Calculated properties

* BaHfSe3 (space group P-1): r²SCAN+rVV10 molar heat capacity at constant volume at 50 K 62.0 J/(mol K), molar heat capacity at constant volume at 100 K 97.5 J/(mol K), molar heat capacity at constant volume at 200 K 116.5 J/(mol K), molar heat capacity at constant volume at 298 K 121.0 J/(mol K), molar heat capacity at constant volume at 600 K 123.5 J/(mol K), molar heat capacity at constant volume at 1000 K 124.5 J/(mol K)
* monoclinic Cs2Mg(SCN)4·2H2O (space group C2/c): r²SCAN+rVV10 molar heat capacity at constant volume at 50 K 124 J/(mol K), molar heat capacity at constant volume at 100 K 212 J/(mol K), molar heat capacity at constant volume at 200 K 309 J/(mol K), molar heat capacity at constant volume at 298 K 359 J/(mol K), molar heat capacity at constant volume at 600 K 426 J/(mol K), molar heat capacity at constant volume at 1000 K 462 J/(mol K)
* D024 HfPd3: r²SCAN molar heat capacity at constant volume at 50 K 34.0 J/(mol K), molar heat capacity at constant volume at 100 K 71.6 J/(mol K), molar heat capacity at constant volume at 200 K 91.2 J/(mol K), molar heat capacity at constant volume at 298 K 96.0 J/(mol K), molar heat capacity at constant volume at 600 K 98.8 J/(mol K), molar heat capacity at constant volume at 1000 K 99.6 J/(mol K)
* tetragonal MgRu2O6 (space group P4_2/mnm): r²SCAN molar heat capacity at constant volume at 50 K 11.7 J/(mol K), molar heat capacity at constant volume at 100 K 49.5 J/(mol K), molar heat capacity at constant volume at 200 K 121.5 J/(mol K), molar heat capacity at constant volume at 298 K 162.9 J/(mol K), molar heat capacity at constant volume at 600 K 205.2 J/(mol K), molar heat capacity at constant volume at 1000 K 216.9 J/(mol K)
* hexagonal Ba3Fe2TiO9 (space group P6_3mc): r²SCAN+U molar heat capacity at constant volume at 50 K 51 J/(mol K), molar heat capacity at constant volume at 100 K 136 J/(mol K), molar heat capacity at constant volume at 200 K 252 J/(mol K), molar heat capacity at constant volume at 298 K 306 J/(mol K), molar heat capacity at constant volume at 600 K 354 J/(mol K), molar heat capacity at constant volume at 1000 K 366 J/(mol K)
* orthorhombic Sr4RhTaO8 (space group Cmmm): r²SCAN molar heat capacity at constant volume at 50 K 62 J/(mol K), molar heat capacity at constant volume at 100 K 148 J/(mol K), molar heat capacity at constant volume at 200 K 242 J/(mol K), molar heat capacity at constant volume at 298 K 286 J/(mol K), molar heat capacity at constant volume at 600 K 329 J/(mol K), molar heat capacity at constant volume at 1000 K 342 J/(mol K)
* CaMgNi4 (space group F-43m): r²SCAN molar heat capacity at constant volume at 50 K 28.8 J/(mol K), molar heat capacity at constant volume at 100 K 85.2 J/(mol K), molar heat capacity at constant volume at 200 K 127.8 J/(mol K), molar heat capacity at constant volume at 298 K 139.2 J/(mol K), molar heat capacity at constant volume at 600 K 147.0 J/(mol K), molar heat capacity at constant volume at 1000 K 148.8 J/(mol K)
* orthorhombic Ba2YInSe5 (space group Cmc2_1): r²SCAN+rVV10 molar heat capacity at constant volume at 50 K 100.8 J/(mol K), molar heat capacity at constant volume at 100 K 172.8 J/(mol K), molar heat capacity at constant volume at 200 K 208.8 J/(mol K), molar heat capacity at constant volume at 298 K 216.9 J/(mol K), molar heat capacity at constant volume at 600 K 222.3 J/(mol K), molar heat capacity at constant volume at 1000 K 224.1 J/(mol K)
* Mg2TiSiN4 (space group Pmn21): r²SCAN molar heat capacity at constant volume at 50 K 7.2 J/(mol K), molar heat capacity at constant volume at 100 K 33.6 J/(mol K), molar heat capacity at constant volume at 200 K 91.2 J/(mol K), molar heat capacity at constant volume at 298 K 130.4 J/(mol K), molar heat capacity at constant volume at 600 K 176.8 J/(mol K), molar heat capacity at constant volume at 1000 K 190.4 J/(mol K)
* monoclinic CaLaBiFeO6 (space group Pc): r²SCAN+U molar heat capacity at constant volume at 50 K 39 J/(mol K), molar heat capacity at constant volume at 100 K 102 J/(mol K), molar heat capacity at constant volume at 200 K 181 J/(mol K), molar heat capacity at constant volume at 298 K 213 J/(mol K), molar heat capacity at constant volume at 600 K 239 J/(mol K), molar heat capacity at constant volume at 1000 K 246 J/(mol K)
* α-Na2S2: r²SCAN molar heat capacity at constant volume at 50 K 28.0 J/(mol K), molar heat capacity at constant volume at 100 K 62.8 J/(mol K), molar heat capacity at constant volume at 200 K 86.0 J/(mol K), molar heat capacity at constant volume at 298 K 92.8 J/(mol K), molar heat capacity at constant volume at 600 K 98.0 J/(mol K), molar heat capacity at constant volume at 1000 K 99.2 J/(mol K)
* monoclinic MnRhTiSe4 (space group Cm): r²SCAN molar heat capacity at constant volume at 50 K 53.9 J/(mol K), molar heat capacity at constant volume at 100 K 116.2 J/(mol K), molar heat capacity at constant volume at 200 K 155.4 J/(mol K), molar heat capacity at constant volume at 298 K 165.2 J/(mol K), molar heat capacity at constant volume at 600 K 172.2 J/(mol K), molar heat capacity at constant volume at 1000 K 173.6 J/(mol K)